Calculated properties

Within r²SCAN+rVV10 with HSE06 band edges, a Bi vacancy in Ba2MgBi2 (Cmc21) (Wyckoff position 4a at (0, 0.44, 0.79), chemical potentials most favourable to the defect) is found to have a formation energy with Fermi level in mid gap of 1.22 eV.
Within r²SCAN with HSE06 band edges, an O vacancy in ZnMo2O7 (P21) (Wyckoff position 2a at (0.25, 0.79, 0.41), chemical potentials most favourable to the defect) (remark: From another starting structure this defect rearranged the whole cell, so a lower form exists, its energies are upper limits, and its levels may be wrong) is found to have a formation energy with Fermi level in mid gap of 1.38 eV.
Interstitial O in Ca2V2O7 (C2/m) (at the chemical potential limit most favorable to the defect) was studied in r²SCAN with HSE06 band edges, where its formation energy with Fermi level in mid gap equals 2.19 eV.
An O substitutional on N in Zn(N3)2 (P21/c) (4e (0.16, 0.54, 0.67), μi from equilibrium with the host's decomposition phases) was studied in r²SCAN+rVV10 with HSE06 band edges, where its formation energy with Fermi level in mid gap equals 1.16 eV.
Within r²SCAN with HSE06 band edges, a P substitutional on S in marcasite FeS2 (Pnnm) (at the chemical potential limit most favorable to the defect) (remark: further charges may be stable) is found to have a formation energy with Fermi level in mid gap of 0.27 eV.
Within r²SCAN with HSE06 band edges, O on P's site in Cu4SiP8 (I41/a) (site 16f at 0.09 0.14 0.37, in the growth that favours it most) is found to have a formation energy with Fermi level in mid gap of 3.17 eV.
A vanadium-on-Cu antisite in sulvanite-type Cu3VSe4 (at the chemical potential limit most favorable to the defect) was studied in r²SCAN with HSE06 band edges (remark: further charges may be stable), where its formation energy with Fermi level in mid gap equals 1.22 eV.
Within r²SCAN with HSE06 band edges, a Ga-on-Sn antisite in Ga4SnS7 (Pc) (at the chemical potential limit most favorable to the defect) (remark: further charges may be stable) is found to have a formation energy with Fermi level in mid gap of 0.98 eV.